First-principles data

1. K3Li(NO3)4 [R3]: r2SCANh cell volume V (hexagonal axes) 945.0 Å³, number of formula units Z 3
2. BaAgGa3 [I4mm]: r²SCAN unit cell volume 229.6 Å³, number of atoms in the cell 10
3. Sc2Mn2CoAl [C2/m]: PET-OMat-S (machine-learned potential) unit cell volume 177.3 Å³, number of formula units Z 2
4. Sc2Cr2CSi2 [C2/m]: GGA-PBEsol cell volume 194.4 Å³, number of atoms in the cell 14
5. Hf6PtAl2 [P-62m]: r²SCAN unit cell volume 180.3 Å³, number of atoms in the cell 9
6. ordered In0.5Al0.5P [P-4m2]: r²SCAN volume of the unit cell (4 atoms) 91.84 Å³
7. Sn3Te4 [R-3m]: rVV10 conventional cell volume (hexagonal axes) 717.2 Å³, number of atoms in the cell 21
8. HfTiPt4Zn2 [P4/mmm]: r²SCAN cell volume 122.2 Å³, number of formula units Z 1
9. Mg2Ga2O5 [R3m]: GGA-PBEsol volume of the conventional unit cell (hexagonal axes) 295.9 Å³, number of atoms in the cell 27, volume per atom 10.96 Å³
10. C17H18N2OS [P-1]: r2SCAN+rVV10 cell volume V (78 atoms) 750.4 Å³
11. BaCe(PO4)2 [C2/m]: r²SCAN unit cell volume (Z = 2) 376.8 Å³, volume per atom 15.70 Å³
12. BaLuCuCoO5 [P4mm]: LDA (remark: doubtful) unit cell volume 102.7 Å³, number of formula units Z 1
13. BiTe [P-3m1]: GGA-PBEsol conventional cell volume 403.6 Å³, number of formula units Z 6, volume per atom 33.63 Å³
14. Ti3Sn [Pm-3m]: OFR2 volume of the unit cell (Z = 1) 70.43 Å³, volume per atom 17.61 Å³
15. LiH2PO4 [P1]: r2SCAN+D4 unit-cell volume 76.16 Å³, number of atoms in the cell 8, volume per atom 9.520 Å³
16. Pb4Sn4S2TeSe5 [Pm]: vdW-DF3-opt1 cell volume 442.6 Å³, number of formula units Z 1, volume per atom 27.66 Å³
17. CaMgVI6 [P312]: MACE-MPA-0+D3(BJ) (machine-learned potential) unit cell volume (Z = 1) 323.0 Å³, volume per atom 35.89 Å³
18. RbGaSi3O8 [P-1]: r²SCAN volume of the unit cell (Z = 2) 382.7 Å³, volume per atom 14.72 Å³
19. Rb3Ag2F6 [I4/mmm]: r²SCAN unit-cell volume 420.9 Å³, number of formula units Z 2
20. Be13C5N2 [Cm]: r²SCAN unit cell volume 280.0 Å³, number of formula units Z 2
21. ordered ZrS1.25Se0.75 [Cm]: r2SCAN+D3(BJ)-ATM unit cell volume (24 atoms) 576.3 Å³
22. InGeSb [R3m]: MS1 conventional cell volume (hexagonal axes) 234.3 Å³, number of formula units Z 3, volume per atom 26.04 Å³
23. Mg2ZnCd2O5 [Cm]: SevenNet-0 (machine-learned potential) conventional cell volume 281.3 Å³, number of formula units Z 2
24. RuGaAl [I4mm]: r²SCAN cell volume V (Z = 2) 82.62 Å³, volume per atom 13.77 Å³